r²SCAN and r²SCAN+rVV10 gives In2SnSe5 (space group P1, triclinic) (remark: signs depend on the cell's orientation) an EO coefficient r22 of 6.96 pm/V, an EO coefficient r13 of 6.22 pm/V, an EO coefficient r51 of 6.08 pm/V, an EO coefficient r32 of -4.94 pm/V, an EO coefficient r31 of -4.43 pm/V and an EO coefficient r43 of -4.42 pm/V.
DFT-r2SCAN predicts that ordered Mg0.2Zn0.8O (space group P3m1, trigonal) (remark: signs depend on the cell's orientation) has an EO coefficient r33 of -3.96 pm/V, an EO coefficient r13 of 1.43 pm/V, an EO coefficient r51 of 1.38 pm/V and an EO coefficient r22 of -0.12 pm/V.
r²SCAN and r²SCAN+rVV10 gives zirconium pentatelluride (space group Cm, monoclinic) (remark: signs depend on the cell's orientation) an EO coefficient r42 of 17.2 pm/V, an EO coefficient r11 of -7.63 pm/V, an EO coefficient r51 of -6.69 pm/V, an EO coefficient r62 of -5.68 pm/V, an EO coefficient r21 of -4.94 pm/V and an EO coefficient r53 of -2.23 pm/V.
DFT-r2SCAN gives CuCdAlS3 (space group Cm, monoclinic) (remark: signs depend on the cell's orientation) an EO coefficient r53 of 0.67 pm/V, an EO coefficient r51 of -0.32 pm/V, an EO coefficient r62 of 0.27 pm/V and an EO coefficient r21 of 0.22 pm/V.
r²SCAN and r²SCAN+rVV10 predicts that Cu(C4H4N2)(SCN) (space group P21) (remark: signs depend on the cell's orientation) has an EO coefficient r63 of 0.46 pm/V and an EO coefficient r41 of 0.09 pm/V.
r²SCAN and r²SCAN+rVV10 predicts that AgGaSiSe4 (space group I-4, tetragonal) (remark: signs depend on the cell's orientation) has an EO coefficient r41 of -3.92 pm/V, an EO coefficient r63 of -3.18 pm/V, an EO coefficient r13 of 1.01 pm/V and an EO coefficient r51 of 0.87 pm/V.
r²SCAN and r²SCAN+rVV10 gives BaSrMgP2 (space group Cmc21, orthorhombic) (remark: signs depend on the cell's orientation) an EO coefficient r33 of -2.82 pm/V, an EO coefficient r23 of 1.95 pm/V, an EO coefficient r42 of 1.33 pm/V, an EO coefficient r13 of 1.14 pm/V and an EO coefficient r51 of 0.93 pm/V.
DFT-r2SCAN gives CsTi3O(PO4)(P2O7)2 (space group Cm, monoclinic) (remark: signs depend on the cell's orientation) an EO coefficient r31 of -0.67 pm/V, an EO coefficient r33 of 0.59 pm/V, an EO coefficient r13 of -0.51 pm/V and an EO coefficient r53 of 0.00 pm/V.
DFT-r2SCAN predicts that InAl2N3 (space group Cc, monoclinic) (remark: signs depend on the cell's orientation) has an EO coefficient r42 of 0.23 pm/V, an EO coefficient r51 of 0.22 pm/V, an EO coefficient r31 of -0.07 pm/V and an EO coefficient r53 of -0.02 pm/V.
r²SCAN and r²SCAN+rVV10 predicts that BaAgAuGeS4 (space group C2) (remark: signs depend on the cell's orientation) has an EO coefficient r43 of 5.38 pm/V, an EO coefficient r61 of -5.01 pm/V, an EO coefficient r32 of 3.62 pm/V, an EO coefficient r22 of 1.95 pm/V, an EO coefficient r12 of -1.69 pm/V and an EO coefficient r41 of -1.15 pm/V.
DFT-r2SCAN gives BaSrMgSi2O7 (space group P21, monoclinic) (remark: signs depend on the cell's orientation) an EO coefficient r12 of -0.10 pm/V and an EO coefficient r61 of 0.02 pm/V.
DFT-r2SCAN predicts that GaPO2S2 (space group C2, monoclinic) (remark: signs depend on the cell's orientation) has an EO coefficient r61 of -2.67 pm/V, an EO coefficient r32 of 2.19 pm/V, an EO coefficient r41 of 1.84 pm/V, an EO coefficient r43 of 1.37 pm/V, an EO coefficient r12 of -1.29 pm/V and an EO coefficient r22 of -0.79 pm/V.
r²SCAN and r²SCAN+rVV10 gives CdZnSe2 (space group P3m1) (remark: signs depend on the cell's orientation) an EO coefficient r33 of -3.90 pm/V, an EO coefficient r51 of 1.16 pm/V, an EO coefficient r13 of 0.96 pm/V and an EO coefficient r22 of -0.05 pm/V.
DFT-r2SCAN gives ordered ZnGe0.5Si0.5N2 (space group I-4, tetragonal) (remark: signs depend on the cell's orientation) an EO coefficient r41 of -0.43 pm/V, an EO coefficient r63 of -0.41 pm/V, an EO coefficient r51 of 0.16 pm/V and an EO coefficient r13 of 0.12 pm/V.
DFT-r2SCAN predicts that silver(I) nitrate (space group R3c, rhombohedral) (remark: signs depend on the cell's orientation) has an EO coefficient r13 of 8.17 pm/V, an EO coefficient r33 of 3.08 pm/V, an EO coefficient r51 of -2.76 pm/V and an EO coefficient r22 of 2.19 pm/V.
DFT-r2SCAN gives Rb2SnO2 (space group P212121, orthorhombic) (remark: signs depend on the cell's orientation) an EO coefficient r63 of -0.64 pm/V, an EO coefficient r41 of 0.34 pm/V and an EO coefficient r52 of -0.04 pm/V.
DFT-r2SCAN gives Ga2Se2S (space group Cc, monoclinic) (remark: signs depend on the cell's orientation) an EO coefficient r31 of -0.78 pm/V, an EO coefficient r53 of 0.49 pm/V, an EO coefficient r21 of 0.36 pm/V and an EO coefficient r62 of 0.17 pm/V.
r²SCAN and r²SCAN+rVV10 predicts that HgGeS (space group P3m1, trigonal) (remark: signs depend on the cell's orientation) has an EO coefficient r22 of 3.03 pm/V, an EO coefficient r33 of 1.91 pm/V, an EO coefficient r51 of 1.66 pm/V and an EO coefficient r13 of 0.46 pm/V.
DFT-r2SCAN predicts that CuAlGeSe4 (space group I-4, tetragonal) (remark: signs depend on the cell's orientation) has an EO coefficient r63 of -3.59 pm/V, an EO coefficient r41 of -3.25 pm/V, an EO coefficient r51 of 0.39 pm/V and an EO coefficient r13 of -0.10 pm/V.
DFT-r2SCAN predicts that LaIn(AsO4)2 (space group I-4) (remark: signs depend on the cell's orientation) has an EO coefficient r63 of 1.59 pm/V, an EO coefficient r13 of 0.70 pm/V, an EO coefficient r41 of 0.49 pm/V and an EO coefficient r51 of 0.18 pm/V.
DFT-r2SCAN gives ordered CdSn0.5Ge0.5P2 (space group I-4, tetragonal) (remark: signs depend on the cell's orientation) an EO coefficient r63 of -4.09 pm/V, an EO coefficient r41 of -4.00 pm/V, an EO coefficient r51 of 0.54 pm/V and an EO coefficient r13 of 0.49 pm/V.
DFT-r2SCAN predicts that CaMg2WN4 (space group Pmn21, orthorhombic) (remark: signs depend on the cell's orientation) has an EO coefficient r13 of -1.14 pm/V, an EO coefficient r51 of -0.90 pm/V, an EO coefficient r33 of 0.63 pm/V, an EO coefficient r42 of -0.54 pm/V and an EO coefficient r23 of -0.51 pm/V.
DFT-r2SCAN gives Sn3GeO5 (space group P21) (remark: signs depend on the cell's orientation) an EO coefficient r12 of 0.76 pm/V and an EO coefficient r32 of 0.06 pm/V.
DFT-r2SCAN predicts that Li7NbO6 (space group R3, rhombohedral) (remark: signs depend on the cell's orientation) has an EO coefficient r22 of 1.06 pm/V, an EO coefficient r33 of 0.78 pm/V, an EO coefficient r51 of 0.42 pm/V, an EO coefficient r41 of -0.23 pm/V, an EO coefficient r11 of 0.04 pm/V and an EO coefficient r13 of 0.02 pm/V.
r²SCAN and r²SCAN+rVV10 gives Ag2AlSbTe4 (space group I-4, tetragonal) (remark: signs depend on the cell's orientation) an EO coefficient r63 of 2.74 pm/V, an EO coefficient r13 of -1.40 pm/V, an EO coefficient r51 of -1.12 pm/V and an EO coefficient r41 of 0.41 pm/V.
r²SCAN and r²SCAN+rVV10 predicts that ordered SiTe0.5Se1.5 (space group Cm, monoclinic) (remark: signs depend on the cell's orientation) has an EO coefficient r11 of -0.83 pm/V, an EO coefficient r33 of -0.32 pm/V, an EO coefficient r51 of 0.29 pm/V, an EO coefficient r23 of -0.21 pm/V, an EO coefficient r53 of -0.13 pm/V and an EO coefficient r31 of -0.08 pm/V.
r²SCAN and r²SCAN+rVV10 predicts that InTe (space group P-6m2) (remark: signs depend on the cell's orientation) has an EO coefficient r22 of 3.71 pm/V.
r²SCAN and r²SCAN+rVV10 predicts that Ba2MgAsP (space group Cmc21) (remark: signs depend on the cell's orientation) has an EO coefficient r33 of -3.75 pm/V, an EO coefficient r23 of 2.44 pm/V, an EO coefficient r42 of 2.37 pm/V, an EO coefficient r13 of 1.44 pm/V and an EO coefficient r51 of 1.22 pm/V.
DFT-r2SCAN predicts that Cu6ZrWS8 (space group F-43m, cubic) (remark: signs depend on the cell's orientation) has an EO coefficient r41 of 0.27 pm/V.
DFT-r2SCAN predicts that Cu3TaSe2S2 (space group Cmm2) (remark: signs depend on the cell's orientation) has an EO coefficient r51 of -0.88 pm/V, an EO coefficient r13 of -0.76 pm/V, an EO coefficient r23 of 0.61 pm/V, an EO coefficient r33 of 0.61 pm/V and an EO coefficient r42 of 0.56 pm/V.
r²SCAN and r²SCAN+rVV10 gives zinc indium telluride (space group I-42m, tetragonal) (remark: signs depend on the cell's orientation) an EO coefficient r41 of 5.97 pm/V and an EO coefficient r63 of 4.78 pm/V.
DFT-r2SCAN gives CaLaNS (space group R3m) (remark: signs depend on the cell's orientation) an EO coefficient r22 of -2.98 pm/V, an EO coefficient r33 of -2.93 pm/V, an EO coefficient r13 of -1.11 pm/V and an EO coefficient r51 of -0.39 pm/V.